{"compound": "Ca3MgNi8", "space_group": "R3m", "method": "DFT-r2SCAN", "magnetization M [μ_B/atom]": 0.15}
{"compound": "Sr3LaMg8", "space_group": "R3m", "method": "DFT-r2SCAN", "stiffness coefficient c11 [GPa]": 57.4, "stiffness coefficient c12 [GPa]": 17.8, "stiffness coefficient c13 [GPa]": 14.2, "stiffness coefficient c33 [GPa]": 60.0, "stiffness coefficient c44 [GPa]": 17.8, "stiffness coefficient c14 [GPa]": -4.1}
{"compound": "Ag2MnSnCl6", "space_group": "R-3", "method": "r2SCAN+U+rVV10", "electric field gradient V_zz at Ag [×10²¹ V/m²]": 3.82, "Ag-site field-gradient asymmetry parameter": 0.00, "electric field gradient V_zz at Mn [×10²¹ V/m²]": -0.07, "Mn-site field-gradient asymmetry parameter": 0.03, "magnitude of the Mn quadrupole coupling constant [MHz]": 0.561, "frequency of the uppermost Mn NQR line [MHz]": 0.168}
{"compound": "Ba2CuAuSb2", "space_group": "P-6m2", "method": "r2SCAN+rVV10", "ε_2 at 0.5 eV excluding the intraband (Drude) term": 6.9, "ε_2 at 0.75 eV excluding the intraband (Drude) term": 3.7, "ε_2 at 1 eV excluding the intraband (Drude) term": 3.8, "ε_2 at 1.25 eV excluding the intraband (Drude) term": 4.3, "ε_2 at 1.5 eV excluding the intraband (Drude) term": 8.2, "ε_2 at 2 eV excluding the intraband (Drude) term": 23}
{"compound": "BaTi2O4", "space_group": "Pmma", "method": "r2SCAN+U", "magnetization M [μ_B/atom]": 0.00}
{"compound": "Hf3Zr3NiBi2", "space_group": "P-62m", "method": "DFT-r2SCAN", "plasma frequency [eV]": 3.09, "root-mean-square Fermi velocity [×10⁵ m/s]": 3.56, "resistivity–mean free path product (ρλ) [×10⁻¹⁶ Ω m²]": 18.8, "minimum unscreened plasma frequency [eV]": 1.34, "Drude plasma energy (maximum over directions) [eV]": 5.01, "electrical resistivity times electron mean free path (ρ·λ) for transport along the best axis [×10⁻¹⁶ Ω m²]": 7.24}
{"compound": "X2-scandium oxyorthosilicate", "system": "biaxial ε_∥ = +0.75%, (001) plane", "method": "DFT-HSE06", "theoretical direct band gap [eV]": 6.332}
{"compound": "ScTaIr6", "space_group": "P4/mmm", "method": "DFT-r2SCAN", "Re(ε) at 633 nm": 8.9, "optical dielectric constant (imaginary part, 633 nm)": 22}
{"compound": "Fr2PtSb", "space_group": "Amm2", "method": "r2SCAN+rVV10", "mean atoms-in-molecules (AIM) basin volume for Fr [Å^3]": 44.0, "mean atoms-in-molecules (AIM) basin volume for Pt [Å^3]": 33.1, "mean atoms-in-molecules (AIM) basin volume for Sb [Å^3]": 44.4}
{"compound": "Rb2AgIrCl6", "space_group": "Fm-3m", "method": "r2SCAN+rVV10", "frequency of the uppermost Cl NQR line [MHz]": 21.5}
{"compound": "Y2Ru3Al", "space_group": "R-3m", "method": "DFT-r2SCAN", "width of the hyperbolic frequency range [eV]": 0.00, "absorptive part ε_2 of the interband dielectric function averaged from 800 to 2500 nm": 51}
{"compound": "Y3Rh2Ga", "space_group": "P4/mmm", "method": "DFT-r2SCAN", "width of the hyperbolic frequency range [eV]": 0.00, "absorptive part ε_2 of the interband dielectric function averaged from 800 to 2500 nm": 38}